Computed values

We ran r2SCAN+U on Sr2FeCrO5 (P63/mmc) and found that its unit-cell volume is 527.0 Å³ and its number of atoms in the cell is 36.
When LaN4TaZn2 (I-4m2) is calculated with MACE-MPA-0 (machine-learned potential), the unit-cell volume is 212.4 Å³ and the number of formula units Z is 2.
When IrPtSi2 (Pmn21) is calculated with MACE-MPA-0 (machine-learned potential), the unit-cell volume (8 atoms) is 118.9 Å³.
When GeTe7Y2 (Cmm2) is calculated with r2SCAN+D4, the unit-cell volume (20 atoms) is 599.2 Å³.
We ran PET-OMAD-S (machine-learned potential) on half-Heusler AuMgSn (F-43m) and found that its unit-cell volume is 263.6 Å³, its number of formula units Z is 4 and its volume per atom is 21.97 Å³.
When GaInPSb (Pm) is calculated with revTPSS, the unit-cell volume (8 atoms) is 217.2 Å³.
When Ga2S2Te (I4/mmm) is calculated with PBE+D3(BJ), the unit-cell volume (10 atoms) is 195.6 Å³.
When CaLaPb6 (Fm-3m) is calculated with r2SCAN meta-GGA, the unit-cell volume (32 atoms) is 961.7 Å³.
When ClF5 (Cmc21) is calculated with r2SCAN+D3(BJ), the unit-cell volume is 334.3 Å³, the number of atoms in the cell is 24 and the volume per atom is 13.93 Å³.
When B2Cr2O5 (P-1) is calculated with r2SCAN+U, the unit-cell volume (Z = 2) is 187.4 Å³ and the volume per atom is 10.41 Å³.
We ran r2SCAN+U on CsMnO18P6 (P-1) and found that its unit-cell volume is 819.5 Å³, its number of atoms in the cell is 52 and its volume per atom is 15.76 Å³.
We ran r2SCAN meta-GGA on Al4AuNiPd2 (R-3m) and found that its unit-cell volume (hexagonal axes, Z = 3) is 337.9 Å³.
We ran MACE-MPA-0 (machine-learned potential) on HfO6RuSn2 (C2/m) and found that its unit-cell volume (Z = 2) is 265.0 Å³.
When GeN2OTi (Cc) is calculated with DFT-LDA, the unit-cell volume is 297.8 Å³ and the number of atoms in the cell is 20.
We ran r2SCAN+rVV10 on SrLaBiTe (P4/mmm) and found that its unit-cell volume (4 atoms) is 146.4 Å³ and its volume per atom is 36.59 Å³.
We ran SevenNet-0 (machine-learned potential) on PbZr3C2Ge2 (Cmm2) (remark: doubtful: it relaxed to a cell whose proportions differ from the given one's by over 8%) and found that its unit-cell volume (16 atoms) is 356.2 Å³.